Ga$_2$NP [Cm, no. 8] / DFT-PBEsol / cell volume (24 atoms) 367.4 Å³
hexagonal close-packed lithium metal / DFT-r2SCAN / conventional cell volume 42.24 Å³ / number of atoms in the cell 2
Ga4PAs2Sb [I-4] / DFT-PBEsol / conventional cell volume 373.2 Å³ / number of formula units Z 2
RuTi$_2$O$_6$ [P4$_2$/mnm, no. 136] / r2SCAN+U / unit cell volume 190.1 Å³ / number of formula units Z 2
MoTa$_2$Ti [P4/mmm, no. 123] / PET-OMat-S (machine-learned potential) / unit cell volume (4 atoms) 69.07 Å³
Bi$_3$CoZr$_5$ [P6$_3$/mcm, no. 193] / DFT-r2SCAN / unit cell volume 394.6 Å³ / number of atoms in the cell 18
TaSiC$_2$ [R3m, no. 160] / PET-MAD-S 1.6 (machine-learned potential) / unit-cell volume (hexagonal axes, Z = 3) 146.6 Å³
Ga$_3$P$_2$As [P3m1, no. 156] / DFT-r2SCAN / unit cell volume 126.3 Å³ / number of formula units Z 1 / volume per atom 21.05 Å³